First-principles data

DFT (r2SCAN) run on trigonal Au7Cs3In10 (No. 164) finished: cell volume (Z = 1) = 600.4 Å³, volume per atom = 30.02 Å³